HSE gives monoclinic Nb2 Ni1 Si2 [C2/m] a unit-cell volume of 140.1 Å³ and a number of atoms in the cell of 10.

GGA-PBEsol gives tetragonal Al2 In1 P2 Sb1 [I-4m2] a cell volume of 297.6 Å³ and a number of formula units Z of 2.

HSEsol predicts that tetragonal Cl4 Cs1 Hg1 Li1 [I-4] has a conventional cell volume of 465.2 Å³ and a number of atoms in the cell of 14.

r²SCAN gives orthorhombic B4 Cr1 Fe2 Ni1 [Pmma] a volume of the conventional unit cell (Z = 2) of 129.1 Å³.

r2SCAN+rVV10 gives orthorhombic Cu4 Ge4 Sc3 [Immm] a volume of the unit cell (22 atoms) of 342.8 Å³.

PET-OMAD-S (machine-learned potential) predicts that Sc2In2C [R-3m] has a volume of the conventional unit cell (hexagonal axes, Z = 3) of 294.3 Å³.

rev-vdW-DF2 gives monoclinic Au1 K1 Te2 [C2/m] a volume of the unit cell of 273.2 Å³ and a number of atoms in the cell of 8.

r2SCAN+U predicts that CeFe(PO4)2 [P-3] has a conventional cell volume of 146.4 Å³ and a number of formula units Z of 1.

rev-vdW-DF2 gives monoclinic Hf1 Pt1 S4 [P2/m] a cell volume V (Z = 1) of 122.6 Å³.

GGA-PBE gives rhombohedral Al1 In1 N1 Sb1 [R3m] a volume of the conventional unit cell (hexagonal axes) of 267.3 Å³, a number of atoms in the cell of 12 and a volume per atom of 22.27 Å³.

r2SCAN0 gives triclinic Au4 S1 Se3 Sn2 Te2 [P1] a volume of the unit cell of 351.1 Å³ and a number of formula units Z of 1.

r2SCAN+rVV10 gives orthorhombic Sb3 Sc4 Se1 [Cmmm] a conventional cell volume (Z = 2) of 382.7 Å³.